[DFT (r2SCAN)] tetragonal YGa2AlN4 (I-4), at the lattice parameters of ScGa2AlN4: average nearest-neighbor distance = 1.929 angstrom, mean bond length between the Y site and its 4 nearest neighbours = 2.178 angstrom
[hybrid DFT (HSE06)] Sn5SSe3Te (I4mm), +2% uniaxial strain along [001], other dimensions held: average nearest-neighbor distance = 2.826 angstrom, shortest Te nearest-neighbour distance = 3.062 angstrom, longest Te–X distance (X = first-shell neighbor) = 3.455 angstrom
[hybrid DFT (HSE06)] orthorhombic Mg2Sn4S5Se (Pmm2), at the lattice parameters of Mg2Pb4S5Se: average nearest-neighbor distance = 2.723 angstrom, mean bond length between the Sn site and its 6 nearest neighbours = 2.965 angstrom
[DFT (r2SCAN)] tetragonal V4CrRu (P4/mmm), at the lattice parameters of V4WRu: average nearest-neighbor distance = 2.595 angstrom, mean bond length between the Cr site and its 8 nearest neighbours = 2.567 angstrom
[DFT (r2SCAN)] orthorhombic NaTl3Br4 (Cmmm), +3% [010] uniaxial strain, lateral dimensions fixed: average nearest-neighbor distance = 3.216 angstrom, shortest Na nearest-neighbour distance = 3.129 angstrom, longest Na–X distance (X = first-shell neighbor) = 3.198 angstrom
[DFT (PBEsol)] monoclinic Pb6S5(110) slab (C2/m), 17.6-Å-thick slab: average nearest-neighbor distance = 2.788 angstrom, geometric slab thickness excluding atomic radii = 16.27 angstrom, shortest nearest-neighbor distance = 2.652 angstrom
[DFT (r2SCAN)] tetragonal Cu3AgSn5 (I-4m2), at the lattice parameters of Cu3AgIn5: average nearest-neighbor distance = 2.668 angstrom, mean first-shell distance at the Sn site = 2.858 angstrom
[DFT (PBEsol)] tetragonal NpCuSbO (P4/nmm), +3.6% shear deformation between [110] and [001]: average nearest-neighbor distance = 2.424 angstrom, shortest Cu nearest-neighbour distance = 2.566 angstrom, longest Cu–X distance (X = first-shell neighbor) = 2.921 angstrom